Zr<sub>6</sub>SeS<sub>3</sub> (Amm2) was studied in DFT-r2SCAN, where its volume of the conventional unit cell equals 404.5 Å³ and its number of formula units Z equals 2.
YbLu<sub>2</sub>Te<sub>4</sub> (Cm) was studied in r2SCAN+rVV10, where its volume of the conventional unit cell (14 atoms) equals 447.2 Å³.
Within r2SCAN+rVV10, NbBr<sub>4</sub> (Cc) is found to have a cell volume V (Z = 8) of 1127 Å³.
Within r2SCAN+U, Nd<sub>2</sub>NiMnO<sub>6</sub> (C2/m) is found to have a cell volume of 227.0 Å³, a number of formula units Z of 2 and a volume per atom of 11.35 Å³.
Rb2PtI4Br2 (I4/mmm) was studied in r2SCAN+rVV10, where its cell volume V (18 atoms) equals 652.7 Å³.
RaAgAu (P-6m2) was studied in DFT-r2SCAN, where its unit cell volume equals 92.16 Å³, its number of formula units Z equals 1 and its volume per atom equals 30.72 Å³.
Rb<sub>2</sub>MgHgF<sub>6</sub> (Fm-3m) was studied in PET-MAD-S 1.6 (machine-learned potential), where its unit-cell volume equals 629.5 Å³ and its number of atoms in the cell equals 40.
TiSn<sub>2</sub>O<sub>4</sub> (P4<sub>2</sub>/mbc) was studied in DFT-HSE06, where its unit-cell volume (Z = 4) equals 430.9 Å³.